Computed values

- C$_{12}$H$_{28}$Cs$_{2}$MgN$_{12}$O$_{22}$ [P$\bar{1}$]: r²SCAN+rVV10 field gradient Vzz (Cs) -4.45 ×10²¹ V/m², field gradient's asymmetry (Cs) 0.64, quadrupole coupling size (Cs) 0.369 MHz, highest NQR line (Cs) 0.076 MHz, field gradient Vzz (Mg) -0.24 ×10²¹ V/m², field gradient's asymmetry (Mg) 0.73
- NaNiF3 [Cmcm]: r²SCAN+U largest spin moment within a sphere 1.74 μB, mean spin splitting in the top 1 eV of filled states 0.007 eV, mean spin splitting in the bottom 1 eV of empty states 0.004 eV, best other order less best altermagnet 0.0 meV per magnetic atom; vs measured: NaNiF3 (orthorhombic, Pnma): ordered moment 2 μB (for Ni, 4.2 K)
- Fr$_{2}$Mn$_{2}$BrCl$_{5}$ [Amm2], uniaxially strained by +1.6% along [100]: r²SCAN (remark: not the ground state) lowest optical phonon at the zone centre (negative if imaginary) 22.78 cm⁻¹
- YPt4CuGa2 [R-3m]: r²SCAN electrons per atom (filled shells, Y 4d) 1.9, band centre from the Fermi level (filled shells, Y 4d) -2.41 eV, electrons per atom (filled shells, Pt 5d) 9.1, band centre from the Fermi level (filled shells, Pt 5d) -3.41 eV, electrons per atom (filled shells, Cu 3d) 9.7, band centre from the Fermi level (filled shells, Cu 3d) -2.67 eV